r2SCAN run on Zr3AgN (space group Cmcm) finished: ħω_p = 3.11 eV, Fermi velocity v_F (rms) = 3.16 ×10⁵ m/s, electrical resistivity times electron MFP = 17.0 ×10⁻¹⁶ Ω m², smallest intraband plasma frequency = 2.65 eV, largest principal value of ω_p = 3.75 eV, figure of merit ρλ along the optimal transport axis = 13.0 ×10⁻¹⁶ Ω m²
r2SCAN run on Sm-type terbium finished: ħω_p = 3.07 eV, Fermi velocity v_F (rms) = 3.72 ×10⁵ m/s, electrical resistivity times electron MFP = 20.6 ×10⁻¹⁶ Ω m², smallest intraband plasma frequency = 2.09 eV, largest principal value of ω_p = 3.45 eV, figure of merit ρλ along the optimal transport axis = 17.0 ×10⁻¹⁶ Ω m²
r2SCAN run on CaMnGe3 (space group P63/mmc) finished: ħω_p = 3.05 eV, Fermi velocity v_F (rms) = 5.31 ×10⁵ m/s, electrical resistivity times electron MFP = 29.5 ×10⁻¹⁶ Ω m², smallest intraband plasma frequency = 2.93 eV, largest principal value of ω_p = 3.29 eV, figure of merit ρλ along the optimal transport axis = 23.6 ×10⁻¹⁶ Ω m²
r2SCAN run on NiPt2Cu2 (space group C2/m) finished: ħω_p = 4.53 eV, Fermi velocity v_F (rms) = 4.17 ×10⁵ m/s, electrical resistivity times electron MFP = 12.2 ×10⁻¹⁶ Ω m², smallest intraband plasma frequency = 4.32 eV, largest principal value of ω_p = 4.71 eV, figure of merit ρλ along the optimal transport axis = 11.1 ×10⁻¹⁶ Ω m²
r2SCAN run on Ta3Nb4In (space group P4/mmm) finished: ħω_p = 4.80 eV, Fermi velocity v_F (rms) = 4.03 ×10⁵ m/s, electrical resistivity times electron MFP = 9.11 ×10⁻¹⁶ Ω m², smallest intraband plasma frequency = 4.68 eV, largest principal value of ω_p = 5.01 eV, figure of merit ρλ along the optimal transport axis = 8.79 ×10⁻¹⁶ Ω m²
r2SCAN run on Cr3CoP4 (space group Pm) finished: ħω_p = 1.74 eV, Fermi velocity v_F (rms) = 1.83 ×10⁵ m/s, electrical resistivity times electron MFP = 33.2 ×10⁻¹⁶ Ω m², smallest intraband plasma frequency = 1.59 eV, largest principal value of ω_p = 1.88 eV, figure of merit ρλ along the optimal transport axis = 28.9 ×10⁻¹⁶ Ω m²
r2SCAN run on Hf4Bi2SbP (space group P-3m1) finished: ħω_p = 2.39 eV, Fermi velocity v_F (rms) = 4.32 ×10⁵ m/s, electrical resistivity times electron MFP = 40.3 ×10⁻¹⁶ Ω m², smallest intraband plasma frequency = 2.10 eV, largest principal value of ω_p = 2.52 eV, figure of merit ρλ along the optimal transport axis = 36.4 ×10⁻¹⁶ Ω m²
r2SCAN run on Cu15Al4Ge (space group P4/mmm) finished: ħω_p = 7.49 eV, Fermi velocity v_F (rms) = 9.66 ×10⁵ m/s, electrical resistivity times electron MFP = 8.77 ×10⁻¹⁶ Ω m², smallest intraband plasma frequency = 6.90 eV, largest principal value of ω_p = 7.76 eV, figure of merit ρλ along the optimal transport axis = 8.22 ×10⁻¹⁶ Ω m²
r2SCAN run on Ti3CuAl2N (space group Fd-3m) finished: ħω_p = 1.60 eV, Fermi velocity v_F (rms) = 1.34 ×10⁵ m/s, electrical resistivity times electron MFP = 29.3 ×10⁻¹⁶ Ω m²
r2SCAN run on Sc2NSe (space group R-3m) finished: ħω_p = 3.76 eV, Fermi velocity v_F (rms) = 4.39 ×10⁵ m/s, electrical resistivity times electron MFP = 15.8 ×10⁻¹⁶ Ω m², smallest intraband plasma frequency = 2.23 eV, largest principal value of ω_p = 4.33 eV, figure of merit ρλ along the optimal transport axis = 12.1 ×10⁻¹⁶ Ω m²
r2SCAN run on MoFeNi2 (space group I4/mmm) finished: ħω_p = 4.08 eV, Fermi velocity v_F (rms) = 3.34 ×10⁵ m/s, electrical resistivity times electron MFP = 10.9 ×10⁻¹⁶ Ω m², smallest intraband plasma frequency = 3.98 eV, largest principal value of ω_p = 4.13 eV, figure of merit ρλ along the optimal transport axis = 10.6 ×10⁻¹⁶ Ω m²
r2SCAN run on HfNi6Al6 (space group Immm) finished: ħω_p = 3.38 eV, Fermi velocity v_F (rms) = 3.41 ×10⁵ m/s, electrical resistivity times electron MFP = 17.3 ×10⁻¹⁶ Ω m², smallest intraband plasma frequency = 2.48 eV, largest principal value of ω_p = 4.69 eV, figure of merit ρλ along the optimal transport axis = 10.4 ×10⁻¹⁶ Ω m²
r2SCAN run on Fe3Pd12Al (space group P4/mmm) finished: ħω_p = 4.06 eV, Fermi velocity v_F (rms) = 4.34 ×10⁵ m/s, electrical resistivity times electron MFP = 17.0 ×10⁻¹⁶ Ω m², smallest intraband plasma frequency = 3.88 eV, largest principal value of ω_p = 4.15 eV, figure of merit ρλ along the optimal transport axis = 15.9 ×10⁻¹⁶ Ω m²
r2SCAN run on CrRu3 (space group Pmm2) finished: ħω_p = 4.62 eV, Fermi velocity v_F (rms) = 3.48 ×10⁵ m/s, electrical resistivity times electron MFP = 8.91 ×10⁻¹⁶ Ω m², smallest intraband plasma frequency = 3.62 eV, largest principal value of ω_p = 5.15 eV, figure of merit ρλ along the optimal transport axis = 7.46 ×10⁻¹⁶ Ω m²
r²SCAN+rVV10 run on BaLa2O2 (space group I4/mmm) finished: ħω_p = 1.92 eV, Fermi velocity v_F (rms) = 3.07 ×10⁵ m/s, electrical resistivity times electron MFP = 44.1 ×10⁻¹⁶ Ω m², smallest intraband plasma frequency = 0.53 eV, largest principal value of ω_p = 2.32 eV, figure of merit ρλ along the optimal transport axis = 30.7 ×10⁻¹⁶ Ω m²
r2SCAN run on YAu2Al3 (space group C2/m) finished: ħω_p = 3.82 eV, Fermi velocity v_F (rms) = 5.99 ×10⁵ m/s, electrical resistivity times electron MFP = 21.9 ×10⁻¹⁶ Ω m², smallest intraband plasma frequency = 2.64 eV, largest principal value of ω_p = 5.29 eV, figure of merit ρλ along the optimal transport axis = 12.1 ×10⁻¹⁶ Ω m²
r2SCAN run on Th2Fe2In (space group Cmmm) finished: ħω_p = 2.45 eV, Fermi velocity v_F (rms) = 2.58 ×10⁵ m/s, electrical resistivity times electron MFP = 23.0 ×10⁻¹⁶ Ω m², smallest intraband plasma frequency = 2.09 eV, largest principal value of ω_p = 2.97 eV, figure of merit ρλ along the optimal transport axis = 16.3 ×10⁻¹⁶ Ω m²
r2SCAN run on PtGeBi (space group P213) finished: ħω_p = 2.76 eV, Fermi velocity v_F (rms) = 3.74 ×10⁵ m/s, electrical resistivity times electron MFP = 26.2 ×10⁻¹⁶ Ω m²
r2SCAN run on Sr2Al2Si3 (space group C2/m) finished: ħω_p = 2.05 eV, Fermi velocity v_F (rms) = 3.26 ×10⁵ m/s, electrical resistivity times electron MFP = 41.0 ×10⁻¹⁶ Ω m², smallest intraband plasma frequency = 1.43 eV, largest principal value of ω_p = 2.56 eV, figure of merit ρλ along the optimal transport axis = 26.5 ×10⁻¹⁶ Ω m²
r2SCAN run on CaRhGa2 (space group Pnma) finished: ħω_p = 2.27 eV, Fermi velocity v_F (rms) = 3.43 ×10⁵ m/s, electrical resistivity times electron MFP = 34.7 ×10⁻¹⁶ Ω m², smallest intraband plasma frequency = 2.00 eV, largest principal value of ω_p = 2.66 eV, figure of merit ρλ along the optimal transport axis = 27.8 ×10⁻¹⁶ Ω m²
r²SCAN+rVV10 run on Sr2Ag4SnBi3 (space group P-4m2) finished: ħω_p = 3.56 eV, Fermi velocity v_F (rms) = 6.73 ×10⁵ m/s, electrical resistivity times electron MFP = 28.3 ×10⁻¹⁶ Ω m², smallest intraband plasma frequency = 1.72 eV, largest principal value of ω_p = 4.18 eV, figure of merit ρλ along the optimal transport axis = 21.2 ×10⁻¹⁶ Ω m²
r2SCAN run on Sc3Rh2PtGa3 (space group P-62m) finished: ħω_p = 3.69 eV, Fermi velocity v_F (rms) = 3.70 ×10⁵ m/s, electrical resistivity times electron MFP = 15.0 ×10⁻¹⁶ Ω m², smallest intraband plasma frequency = 3.16 eV, largest principal value of ω_p = 4.57 eV, figure of merit ρλ along the optimal transport axis = 11.9 ×10⁻¹⁶ Ω m²
r2SCAN run on Ag2CuSn (space group F-43m) finished: ħω_p = 7.06 eV, Fermi velocity v_F (rms) = 12.2 ×10⁵ m/s, electrical resistivity times electron MFP = 12.2 ×10⁻¹⁶ Ω m²
r²SCAN+rVV10 run on KYCuS3 (space group P21/m) finished: ħω_p = 1.57 eV, Fermi velocity v_F (rms) = 2.06 ×10⁵ m/s, electrical resistivity times electron MFP = 43.3 ×10⁻¹⁶ Ω m², smallest intraband plasma frequency = 0.55 eV, largest principal value of ω_p = 2.36 eV, figure of merit ρλ along the optimal transport axis = 20.5 ×10⁻¹⁶ Ω m²
r2SCAN run on Mg4NiZn (space group I4/mcm) finished: ħω_p = 6.09 eV, Fermi velocity v_F (rms) = 8.56 ×10⁵ m/s, electrical resistivity times electron MFP = 12.0 ×10⁻¹⁶ Ω m², smallest intraband plasma frequency = 5.38 eV, largest principal value of ω_p = 6.41 eV, figure of merit ρλ along the optimal transport axis = 11.1 ×10⁻¹⁶ Ω m²
r2SCAN run on BaScGe (space group P4/nmm) finished: ħω_p = 1.88 eV, Fermi velocity v_F (rms) = 3.18 ×10⁵ m/s, electrical resistivity times electron MFP = 46.1 ×10⁻¹⁶ Ω m², smallest intraband plasma frequency = 1.81 eV, largest principal value of ω_p = 1.92 eV, figure of merit ρλ along the optimal transport axis = 45.4 ×10⁻¹⁶ Ω m²
r2SCAN run on Sc4MgRu2Ga (space group R-3m) finished: ħω_p = 2.92 eV, Fermi velocity v_F (rms) = 3.60 ×10⁵ m/s, electrical resistivity times electron MFP = 22.4 ×10⁻¹⁶ Ω m², smallest intraband plasma frequency = 2.73 eV, largest principal value of ω_p = 3.01 eV, figure of merit ρλ along the optimal transport axis = 21.2 ×10⁻¹⁶ Ω m²
r2SCAN run on ErCoGe (space group Pnma) finished: ħω_p = 1.38 eV, Fermi velocity v_F (rms) = 1.78 ×10⁵ m/s, electrical resistivity times electron MFP = 52.6 ×10⁻¹⁶ Ω m², smallest intraband plasma frequency = 1.38 eV, largest principal value of ω_p = 1.39 eV, figure of merit ρλ along the optimal transport axis = 50.9 ×10⁻¹⁶ Ω m²
r2SCAN run on Hf2Mn2Si2C (space group C2/m) finished: ħω_p = 2.40 eV, Fermi velocity v_F (rms) = 2.66 ×10⁵ m/s, electrical resistivity times electron MFP = 25.0 ×10⁻¹⁶ Ω m², smallest intraband plasma frequency = 2.00 eV, largest principal value of ω_p = 2.61 eV, figure of merit ρλ along the optimal transport axis = 22.7 ×10⁻¹⁶ Ω m²
r2SCAN run on Cu6OF11 (space group P1) finished: ħω_p = 0.32 eV, Fermi velocity v_F (rms) = 0.92 ×10⁵ m/s, electrical resistivity times electron MFP = 537 ×10⁻¹⁶ Ω m², smallest intraband plasma frequency = 0.06 eV, largest principal value of ω_p = 0.47 eV, figure of merit ρλ along the optimal transport axis = 282 ×10⁻¹⁶ Ω m²
r2SCAN run on Pd8AuGa2 (space group Immm) finished: ħω_p = 4.04 eV, Fermi velocity v_F (rms) = 5.01 ×10⁵ m/s, electrical resistivity times electron MFP = 16.8 ×10⁻¹⁶ Ω m², smallest intraband plasma frequency = 3.88 eV, largest principal value of ω_p = 4.21 eV, figure of merit ρλ along the optimal transport axis = 15.1 ×10⁻¹⁶ Ω m²
r2SCAN run on Sr3ZnRhO6 (space group R-3c) finished: ħω_p = 0.99 eV, Fermi velocity v_F (rms) = 1.11 ×10⁵ m/s, electrical resistivity times electron MFP = 59.9 ×10⁻¹⁶ Ω m², smallest intraband plasma frequency = 0.53 eV, largest principal value of ω_p = 1.55 eV, figure of merit ρλ along the optimal transport axis = 26.1 ×10⁻¹⁶ Ω m²